Computed values

- AuGeP2 (I-42d): DFT-r2SCAN volume 20.7 Å³/atom